DFT (PBEsol) run on Cs2PbZn2S4 (space group C2/m) finished: unit-cell volume = 481.7 Å³, number of atoms in the cell = 18, volume per atom = 26.76 Å³
DFT (r2SCAN) run on scandium bismuth aluminum oxide (Sc2BiAlO6) (space group R3, #146) finished: unit-cell volume (hexagonal axes) = 357.1 Å³, number of formula units Z = 3